According to r2SCAN with HSE06 band edges, the Cl self-interstitial in AgBiCl2S (space group Cmcm) (at the allowed chemical potentials that minimize its formation energy) has a defect formation energy of the +1 charge state for EF at the valence band edge of 1.25 eV and a defect formation energy of the -1 charge state for EF at the valence band edge of 2.83 eV.